crystal, symmetry, system, functional, remark, result
LiSbF6, R-3, "F vacancy, in the growth that favours it most", r2SCAN with HSE06 band edges, -, E_form (E_F at midgap) 0.86 eV
SnPdF6, R-3m, -, PBEsol, doubtful: the cell is unstable against strain in DFT, elastic constant C11 40.31 GPa; elastic constant C12 75.18 GPa; elastic constant C13 53.44 GPa; elastic constant C33 147.3 GPa; elastic constant C44 22.33 GPa
Sr2PtGa2, C2/m, -, r2SCAN, "metallic, and in good metals electrons carry most of the heat", ratio of bulk to shear moduli (K/G) 2.41; longitudinal sound velocity 3.38 km/s; transverse sound velocity 1.75 km/s; Debye velocity 1.96 km/s; Debye characteristic temperature 195 K; minimum lattice thermal conductivity 0.43 W/(m·K)
glassy Si3N4, -, "Si antisite on the N site (SiN), average over sites", r2SCAN, the same calculation in HSE06 failed its lab check in oxides; a learned potential made the glass, trap level E_t − E_v (2+/+) 0.01 eV; trap level E_t − E_v (+/0) 1.67 eV; trap level E_t − E_v (0/−) 1.47 eV; trap level E_t − E_v (+/−) 1.57 eV
TiZnTeO6, P-31c, -, r2SCAN, -, unsigned quadrupole coupling constant (QCC) of Ti 17.4 MHz; highest-frequency Ti NQR line 3.73 MHz; EFG V_zz (Te) 2.36 ×10²¹ V/m²; asymmetry parameter of the electric field gradient at Te 0.00; EFG V_zz (O) 9.71 ×10²¹ V/m²; asymmetry parameter of the electric field gradient at O 0.65
cubic zirconium(IV) pyrophosphate, Pa-3, electrons, r2SCAN + spin-orbit coupling, -, maximum PF/τ at 300 K 11 ×10¹⁰ W/(m K² s); maximum PF/τ at 600 K 20 ×10¹⁰ W/(m K² s); maximum PF/τ at 900 K 21 ×10¹⁰ W/(m K² s)
AgAcRaS3, C2/m, -, r2SCAN + spin-orbit coupling, -, valence-band spin-splitting energy 0.00 meV; linear-in-k valence-band spin-splitting parameter 0.00 eV Å; conduction-band spin splitting Δ_c 0.00 meV; conduction-band spin-splitting constant α 0.00 eV Å
AgCO2N3, Pbcm, -, r2SCAN, -, electron effective mass m_n* (density of states) 3.6 mₑ; effective conduction band density of states (300 K) 1.7e+20 cm^-3; energy offset of the second conduction band from the first 0.15 eV; hole mass 5.2 mₑ; valence band DOS mass 6.7 mₑ; effective density of states at the valence band edge at 300 K 4.4e+20 cm^-3